First-principles data

crystal & symmetry & system & functional & r2SCAN+U average phonon linewidth-to-frequency ratio at room temperature [%] & wave-like tunneling fraction of the lattice thermal conductivity at room temperature from the Boltzmann transport equation with r2SCAN+U [%] \\
\hline
paramontroseite VO2 & Pnma & temperature: 300 & Boltzmann equation in r²SCAN+U & 2.4 & 3.50 \\